| compound | space group | functional | magnetic moment per formula unit [μB] |
|---|---|---|---|
| cubic titanium fluoride (TiF2) | Fm-3m | r2SCAN | 0.00 |